1. BaCu<sub>2</sub>GeSe<sub>4</sub> [P3<sub>1</sub>21, trigonal], point defect N<sub>Se</sub>, 6c (0.11, 0.77, 0.5): DD-RSH-CAM (-/0) thermodynamic transition level above the valence band edge 0.89 eV, (-/0) thermodynamic transition level below the conduction band edge 1.24 eV
2. corundum-type Mg<sub>4</sub>Ta<sub>2</sub>O<sub>9</sub>, point defect Mg<sub>Ta</sub>: hybrid DFT (HSE06) (remark: further charges may be stable) (+/2+) thermodynamic transition level above the valence band edge 0.57 eV, (+/2+) thermodynamic transition level below the conduction band edge 5.47 eV, (0/+) thermodynamic transition level above the valence band edge 1.28 eV, (0/+) thermodynamic transition level below the conduction band edge 4.76 eV, (-/0) thermodynamic transition level above the valence band edge 2.03 eV, (-/0) thermodynamic transition level below the conduction band edge 4.02 eV
3. ordered Cd<sub>0.5</sub>Zn<sub>0.5</sub>Se [I-42d, tetragonal], point defect Eu<sub>Cd</sub>: r²SCAN+rVV10 with HSE06 band edges (0/+) thermodynamic transition level above the valence band edge 0.62 eV, (0/+) thermodynamic transition level below the conduction band edge 1.28 eV
4. wurtzite-derived beryllium silicon nitride, point defect H<sub>i</sub>: r²SCAN with HSE06 band edges (-/+) thermodynamic transition level above the valence band edge 3.97 eV, (-/+) thermodynamic transition level below the conduction band edge 2.53 eV
5. cubic diamond (carbon), B<sub>C</sub>-S<sub>C</sub> associate: hybrid DFT (HSE06) (0/+) thermodynamic transition level above the valence band edge 3.80 eV, (0/+) thermodynamic transition level below the conduction band edge 1.51 eV, (-/0) thermodynamic transition level above the valence band edge 4.80 eV, (-/0) thermodynamic transition level below the conduction band edge 0.50 eV
6. sulvanite (Cu<sub>3</sub>VS<sub>4</sub>), point defect F<sub>S</sub>: r²SCAN with HSE06 band edges (0/+) thermodynamic transition level above the valence band edge 0.83 eV, (0/+) thermodynamic transition level below the conduction band edge 1.20 eV, (-/0) thermodynamic transition level above the valence band edge 1.75 eV, (-/0) thermodynamic transition level below the conduction band edge 0.29 eV
7. Y<sub>4</sub>Hf<sub>3</sub>O<sub>12</sub> [P-1, triclinic], point defect Mg<sub>Y</sub>, Wyckoff position 2i (0.11, 0.13, 0.4): r²SCAN with HSE06 band edges (-/0) thermodynamic transition level above the valence band edge 1.31 eV, (-/0) thermodynamic transition level below the conduction band edge 4.81 eV
8. 4H-carborundum, point defect Rh<sub>C</sub>, 2a position with (x, y, z) = (0, 0, 0.19): DD-RSH-CAM (0/+) thermodynamic transition level above the valence band edge 2.61 eV, (0/+) thermodynamic transition level below the conduction band edge 0.75 eV, (-/0) thermodynamic transition level above the valence band edge 2.79 eV, (-/0) thermodynamic transition level below the conduction band edge 0.56 eV
9. zinc-blende gallium monophosphide, point defect Va<sub>P</sub>: r²SCAN with HSE06 band edges (remark: further charges may be stable) (3-/2-) thermodynamic transition level above the valence band edge 2.08 eV, (3-/2-) thermodynamic transition level below the conduction band edge 0.18 eV
10. Cu<sub>2</sub>ZnSiSe<sub>4</sub> (copper zinc silicon selenide) [Pmn2<sub>1</sub>, orthorhombic], point defect Li<sub>Zn</sub>: r²SCAN with HSE06 band edges (-/0) thermodynamic transition level above the valence band edge 0.07 eV, (-/0) thermodynamic transition level below the conduction band edge 1.60 eV
11. ordered GeSe<sub>0.5</sub>S<sub>0.5</sub> [P2<sub>1</sub>/m, monoclinic], point defect Va<sub>S</sub>: DD-RSH-CAM (0/2+) thermodynamic transition level above the valence band edge 0.54 eV, (0/2+) thermodynamic transition level below the conduction band edge 0.96 eV
12. Zn<sub>2</sub>BeO<sub>3</sub> [Imm2, orthorhombic], point defect Va<sub>O</sub>, Wyck. 2b, frac. coords. 0 0.5 0.3: DD-RSH-CAM (remark: further charges may be stable) (+/2+) thermodynamic transition level above the valence band edge 3.28 eV, (+/2+) thermodynamic transition level below the conduction band edge 1.88 eV, (0/+) thermodynamic transition level above the valence band edge 3.47 eV, (0/+) thermodynamic transition level below the conduction band edge 1.69 eV
13. orthorhombic calcium titanium trioxide [Pnma, orthorhombic], point defect Cl<sub>O</sub>, 4c (0.48, 0.25, 0.58): r²SCAN with HSE06 band edges (remark: further charges may be stable; By its imaginary polar vibration the perfect crystal would distort at 0 K, and these numbers are for the undistorted form) (0/+) thermodynamic transition level above the valence band edge 3.92 eV, (0/+) thermodynamic transition level below the conduction band edge 0.00 eV
14. Ba<sub>2</sub>Ge<sub>2</sub>Te<sub>5</sub> [Pna2<sub>1</sub>, orthorhombic], point defect I<sub>Te</sub>, 4a position with (x, y, z) = (0.08, 0.7, 0.55): hybrid DFT (HSE06) (remark: further charges may be stable) (-/+) thermodynamic transition level above the valence band edge 1.18 eV, (-/+) thermodynamic transition level below the conduction band edge 0.17 eV
15. CdP<sub>2</sub> (cadmium diphosphide) [I4<sub>1</sub>22, tetragonal], point defect C<sub>P</sub>: r²SCAN with HSE06 band edges (remark: further charges may be stable) (-/+) thermodynamic transition level above the valence band edge 0.45 eV, (-/+) thermodynamic transition level below the conduction band edge 0.92 eV
16. AlVO4 [P-1], Mg on Al's site, site 2i at 0.46 0.38 0.71: hybrid DFT (HSE06) (remark: further charges may be stable) (0/+) thermodynamic transition level above the valence band edge 0.28 eV, (0/+) thermodynamic transition level below the conduction band edge 4.44 eV, (-/0) thermodynamic transition level above the valence band edge 0.75 eV, (-/0) thermodynamic transition level below the conduction band edge 3.96 eV